Computed values

DFT (r2SCAN) run on Hf₃NbC₄ (#166) finished: net moment = 0.0 μB/atom
DFT (r2SCAN) run on Co₄Si (#2) finished: net moment = 1.2 μB/atom
r2SCAN+rVV10 run on Ba₂MnScTe₅ (#36) finished: net moment = 0.4 μB/atom
r2SCAN+rVV10 run on mohite (dicopper tin trisulfide) finished: net moment = 0.0 μB/atom
r2SCAN+rVV10 run on L12 Fe₃Pt, (311) surface, 4.4 Å film finished: net moment = 2.4 μB/atom
MS2 run on V₅Ge₃ (#140) (remark: in its own antiferromagnetic order) finished: net moment = 0.0 μB/atom
DFT (r2SCAN) run on Zn₅Al₇ (#164) finished: net moment = 0.0 μB/atom
DFT (r2SCAN) run on L12 CoNi₃ (#221) finished: net moment = 1.0 μB/atom; vs experiment: Co0.25Ni0.75 (alloy, Fm-3m): saturation moment per atom 0.89 μB